Calculated properties

- VFe3O6 [P1, No. 1]: r²SCAN+U volume 11 Å³/atom
- ThCuGe [P63/mmc]: r2SCAN volume 21 Å³/atom